Calculated properties

| Crystal | Space group | Theory | Remark | Net moment [μB/formula unit] |
|---|---|---|---|---|
| CeFe8Ni4 | I4/mmm | DFT-r2SCAN | - | 24.04 |
| Ag2CuAsS4 | Pc | DFT-r2SCAN | - | 0.00 |
| alpha-GaAsO4 | - | DFT-PBE | - | 0.00 |
| KCuBi2O6 | R32, #155 | DFT-PBE | - | 0.16 |
| BaMnO2 | P4/mmm | r2SCAN+rVV10 | - | 0.00 |
| BiCuMo2O8 | I-4, #82 | r2SCAN+rVV10 | - | 0.00 |
| CrNbC2 | P4/mmm, #123 | DFT-PBE | another spin order may be lower | 2.22 |
| Bi2NiS5 | P21 | r2SCAN+rVV10 | - | 0.00 |